{"formula": "Mg6RhIn2", "sg": "P-62m, #189", "xc": "r²SCAN", "density of electronic states at εF [per eV per atom]": 0.29}
{"formula": "Zr2Pt2Zn15", "sg": "R-3m, #166", "xc": "r²SCAN", "density of electronic states at εF [per eV per atom]": 0.30}
{"formula": "Ti5C4N", "sg": "R-3m", "xc": "r²SCAN", "density of electronic states at εF [per eV per atom]": 0.20}
{"formula": "V5Mo4Rh", "sg": "P4/mmm, #123", "xc": "r²SCAN", "density of electronic states at εF [per eV per atom]": 0.68}
{"formula": "MnRhAl2", "sg": "P4/mmm, #123", "xc": "r²SCAN", "density of electronic states at εF [per eV per atom]": 0.32}
{"formula": "Hf4ZnSnN2", "sg": "P-6m2, #187", "xc": "r²SCAN", "density of electronic states at εF [per eV per atom]": 0.28}
{"formula": "Cu5Si", "sg": "Cm, #8", "xc": "r²SCAN", "density of electronic states at εF [per eV per atom]": 0.30}
{"formula": "ScZn3", "sg": "Fm-3m", "xc": "r²SCAN", "density of electronic states at εF [per eV per atom]": 0.29}
{"formula": "Ti3TaRu4", "sg": "I4/mmm, #139", "xc": "r²SCAN", "density of electronic states at εF [per eV per atom]": 0.30}
{"formula": "NiPt8", "sg": "I4/mmm, #139", "xc": "r²SCAN", "density of electronic states at εF [per eV per atom]": 1.03}
{"formula": "MgNi3Si6", "sg": "R-3m, #166", "xc": "r²SCAN", "density of electronic states at εF [per eV per atom]": 0.21}
{"formula": "Fe5Co6Ge", "sg": "Immm, #71", "xc": "r²SCAN", "density of electronic states at εF [per eV per atom]": 0.26}
{"formula": "NbW6Mo3", "sg": "P2_1/m, #11", "xc": "r²SCAN", "density of electronic states at εF [per eV per atom]": 0.40}
{"formula": "Ti4GaSiC2", "sg": "P-6m2, #187", "xc": "r²SCAN", "density of electronic states at εF [per eV per atom]": 0.33}
{"formula": "La8CoAu2", "sg": "C2/m", "xc": "r²SCAN", "density of electronic states at εF [per eV per atom]": 0.92}
{"formula": "Zn5Bi", "sg": "P6/mmm, #191", "xc": "r²SCAN", "density of electronic states at εF [per eV per atom]": 0.32}
{"formula": "Ca2IrAu", "sg": "P4/mmm, #123", "xc": "r²SCAN", "density of electronic states at εF [per eV per atom]": 0.25}
{"formula": "MgW4O12", "sg": "P1, #1", "xc": "r2SCAN+U", "density of electronic states at εF [per eV per atom]": 0.092}
{"formula": "PdCuAg4", "sg": "C2/m", "xc": "r²SCAN", "density of electronic states at εF [per eV per atom]": 0.28}
{"formula": "NiGaTe2", "sg": "I-42d", "xc": "r2SCAN+rVV10", "density of electronic states at εF [per eV per atom]": 0.55}
{"formula": "Y2IrCu2", "sg": "C2/c, #15", "xc": "r²SCAN", "density of electronic states at εF [per eV per atom]": 0.48}
{"formula": "Ca3PdAg3", "sg": "C2/m, #12", "xc": "r²SCAN", "density of electronic states at εF [per eV per atom]": 0.39}
{"formula": "Ta4Rh5Ir4", "sg": "I4/m, #87", "xc": "r²SCAN", "density of electronic states at εF [per eV per atom]": 0.65}
{"formula": "SrPtP", "sg": "P-6m2, #187", "xc": "r²SCAN", "density of electronic states at εF [per eV per atom]": 0.39}